When the (001) surface of LaBi3O4Br4 (space group Amm2) is calculated with the study of adsorption in HSE06 (starting from r2SCAN+rVV10's structures) (remark: on one of two sides that nearly tie), the adsorption energy of CO by HSE06 is -0.10 eV.